First-principles data

DFT (r2SCAN) run on K₄CaP₁₄ (space group P1) finished: cell volume V (Z = 1) = 564.7 Å³
PBE0 run on PbSbF₅ (space group Amm2) finished: unit-cell volume (Z = 2) = 233.1 Å³
r²SCAN+rVV10 run on HoAuS₂ (space group R3̄m) finished: unit cell volume (hexagonal axes, Z = 3) = 309.5 Å³
SevenNet-l3i5 (machine-learned potential) run on chalcopyrite AgInSe₂ finished: volume of the unit cell = 464.7 Å³, number of atoms in the cell = 16, volume per atom = 29.04 Å³
DFT (r2SCAN) run on Tl4AsBi3 (space group P-43m) finished: unit cell volume = 307.3 Å³, number of atoms in the cell = 8
MACE-MPA-0 (machine-learned potential) run on La₂LuNi₂ (space group Cmmm) finished: unit cell volume (Z = 2) = 244.1 Å³
MACE-MPA-0 (machine-learned potential) run on VRhCoNi (space group Pmmm) finished: volume of the unit cell (4 atoms) = 48.86 Å³
WC run on Ru₅Ni (space group P3̄m1) finished: conventional cell volume (Z = 2) = 157.0 Å³, volume per atom = 13.08 Å³